DFT results

## In8Al (space group I4/mmm)
DFT-PBEsol results
remark: without LO-TO splitting
highest zone-center phonon frequency: 148 cm⁻¹

## ZrCoGa2 (space group Cmcm)
hybrid DFT (HSE06) results
remark: without LO-TO splitting
highest zone-center phonon frequency: 269 cm⁻¹